Formula  Space group  Case  Method  Result
tetragonal Ir$_2$AlB$_2$ (iridium aluminum boride)  I4/mmm  -  DFT-r2SCAN  minimum B–B interatomic distance 2.16 Å; minimum iridium–boron bond distance d$_{min}$ 2.17 Å; minimum iridium–aluminum bond distance d$_{min}$ 2.62 Å
rhombohedral YInS$_2$ (yttrium indium sulfide)  R3m  -  r2SCAN+rVV10  bulk modulus divided by modulus of rigidity 2.06; longitudinal sound velocity 4.07 km/s; transverse acoustic velocity 2.21 km/s; average sound velocity 2.47 km/s; characteristic Debye temperature Θ 250 K; minimum lattice thermal conductivity κ$_{min}$ 0.55 W/(m K)
hexagonal Ca$_5$As$_3$ (calcium arsenide)  P6$_3$/mcm  -  r2SCAN+rVV10  number of interstitial electrons per formula unit 0.34
trigonal TlPt$_2$Se$_3$ (thallium platinum selenide)  P-3m1  electrons as charge carriers  HSE06+SOC  900 K Seebeck coefficient when doped to 1e+18 carriers per cubic centimeter -413 μV K⁻¹; 900 K Seebeck coefficient when doped to 1e+19 carriers per cubic centimeter -503 μV K⁻¹; 900 K Seebeck coefficient when doped to 1e+20 carriers per cubic centimeter -312 μV K⁻¹; 900 K Seebeck coefficient when doped to 1e+21 carriers per cubic centimeter -128 μV K⁻¹